DFT results

[HSE06 hybrid DFT] tin vanadium iodide Sn2VI6 (C2/m, monoclinic): calculated layer band gap = 2.74 eV
[r2SCAN+rVV10] ZnBrCl (Cmc21): calculated layer band gap = 4.62 eV